LaWB4 (space group Cmmm) was studied in r²SCAN+rVV10, where its energy of formation equals -0.50 eV/atom.
Ca2RhPtP2 (space group Pmc2_1) was studied in r2SCAN meta-GGA, where its energy of formation equals -1.06 eV/atom.
Hf2Zn (space group I4/mmm) was studied in r2SCAN meta-GGA, where its energy of formation equals -0.20 eV/atom.
BaCdPt (space group P4/nmm) was studied in SOGGA, where its energy of formation equals -0.49 eV/atom.
Within r2SCAN meta-GGA, Mo2AsP (space group Imm2) is found to have an energy of formation of -0.44 eV/atom.
Mn7Al12 (space group P-1) was studied in r2SCAN meta-GGA, where its energy of formation equals -0.22 eV/atom.
Pt3Te2 (space group Cmcm) was studied in r2SCAN meta-GGA, where its energy of formation equals -0.08 eV/atom.
Within HSE06 hybrid DFT, Cu4P (space group I4/m) is found to have an energy of formation of 0.00 eV/atom.